Simulation summary

According to r2SCAN+rVV10, Cl6CsNa2Y (R3, no. 146) has a CBM effective mass of 9.40 mₑ.
At the r2SCAN+rVV10 level, C11H12ClNO4 (P-1, no. 2) shows a H–O nearest-neighbor distance of 0.97 Å, a H–N nearest-neighbor distance of 1.05 Å, a C–H nearest-neighbor distance of 1.08 Å, a C–O nearest-neighbor distance of 1.24 Å, a C–N nearest-neighbor distance of 1.33 Å and a minimum C–C interatomic distance of 1.37 Å.
At the r2SCAN+rVV10 with HSE06 band edges level, a vacancy on the beryllium sublattice (VBe) in As4BeMgSn2 (I-4, no. 82) (in the growth that favours it most) shows a defect formation enthalpy with the Fermi energy at midgap of 1.32 eV.
At the DFT (r2SCAN) level, Au2Pt (C2/m, no. 12) (+2.4% uniaxial strain along [100]) shows a DOS within ~0.2 eV of EF of 0.440 states/eV per atom and a uniaxial tensile stress (negative in compression) of 1.371 GPa.
At the DFT-LDA level, O2Rb2Zn (I4/mmm, no. 139) shows a Debye temperature from elastic constants of 165.9 K.
At the r2SCAN+U level, Li3MnNi3O8 (P-1, no. 2) shows an electron effective mass mn* (density of states) of 5.0 mₑ, an effective density of states in the conduction band at 300 K of 2.8e+20 per cm³, an energy offset of the next same-spin conduction band of 0.29 eV, a hole eff. mass of 3.7 mₑ, a mdh* of 6.3 mₑ and an effective valence band density of states (300 K) of 4e+20 per cm³.
At the DFT (r2SCAN) level, Ge2O8Ra3Zn (P-3m1, no. 164) shows a Vzz(Zn) of -0.71 ×10²¹ V/m², a quadrupole asymmetry parameter for zinc of 0.00, a Zn quadrupolar coupling constant CQ (absolute value) of 2.09 MHz, a highest Zn NQR frequency of 0.626 MHz, a Vzz(Ge) of -7.01 ×10²¹ V/m² and a quadrupole asymmetry parameter for germanium of 0.00.
According to DFT (r2SCAN), FeLaNi2 (R-3m, no. 166) has a mean Bader atomic volume of lanthanum of 22.8 Å^3, a mean Bader atomic volume of iron of 15.8 Å^3 and a mean Bader atomic volume of nickel of 16.4 Å^3.
At the r2SCAN+rVV10 level, the cubic ZrOS(110)/cubic CsHgF3(110) interface shows an ideal work of separation (W_sep) of 1.46 J/m2, a shortest interatomic distance across the interface of 2.01 Å and an interface dipole potential of 0.604 eV.
According to SevenNet-0 (machine-learned potential), CsGeIO6 (P312, no. 149) has an E_f of -1.13 eV atom⁻¹.
At the DFT (PBEsol) level, BSi2Ti6 (P-62m, no. 189) shows a resistivity of a square wire of width 8 nm at 300 K of 19.6 μΩ-cm.
At the r2SCAN+rVV10 level, Cu2LaO4S2Sb2 (I4/mmm, no. 139) shows an E_f of -1.52 eV atom⁻¹.
According to DFT (r2SCAN), AlCrMnTi (F-43m, no. 216) has a cell volume per atom of 13.8 Å3/atom.
At the r2SCAN+rVV10 with HSE06 band edges level, a film of hexagonal MoSe2(0001) on cubic ZnSe(110) shows a barrier height for holes going from MoSe2 to ZnSe of 0.882 eV and a barrier height for electrons going from ZnSe to MoSe2 of -0.0587 eV.
At the DFT (r2SCAN) level, Co2Ga3V (P4/mmm, no. 123) (remark: The state that began with all its spins parallel has moments of quite other sizes and reversed spins on V, and lies 45 meV per spin above this order in r2SCAN, which is far less than spins in those directions do in the model. So its spins don't follow the model, and none of these values can be relied on) shows a mean atomic spin moment of vanadium including its induced spin density of 1.74 μB and a mean atomic spin moment of cobalt including its induced spin density of 0.68 μB.
At the r2SCAN shifted to the HSE06 gap level, F6GaSiTl (P3m1, no. 156) shows a refractive index for 589 nm light polarised normal to the c axis of 1.70 and a refractive index along the c axis at 589 nm of 1.68.